Simulation summary

Compound; Space group; Method; Result
MnAmTeO6; C2/c; r2SCAN+U shifted to the HSE06 gap; "calculated onset–gap separation (E_onset − E_gap) 0.02 eV; direct-transition absorption onset at α = 10 × 10⁴ cm⁻¹ 2.61 eV; direct-transition absorption coefficient α(589 nm) 0.00 per μm; ideal solar cell efficiency for a 0.5 μm thick absorber with direct absorption only 12.0 %"
YScO3(110) grown on WS2(0001); -; r2SCAN+rVV10 with HSE06 band edges; "barrier height for holes going from YScO3 to WS2 -0.638 eV; barrier height for electrons going from WS2 to YScO3 4.16 eV"
Li2Ca3PuO6; C2/m; r2SCAN; "electron effective mass mn* (density of states) 16 mₑ; effective density of states in the conduction band at 300 K 1.5e+21 per cm³; ΔE to next CB (same spin) 0.48 eV; hole mass 22 mₑ; density-of-states mass md* for holes 11 mₑ; hole effective density of states (Nv) at 300 K 9.2e+20 per cm³"
Cu2InAlSe4; I-42m; r2SCAN; "Fröhlich α (electrons) 0.176; electron-polaron binding energy Eb 5.0 meV; polaron mass for electrons 0.096 mₑ; hole Fröhlich parameter αh 0.451; binding energy E_pol of a hole polaron 13 meV"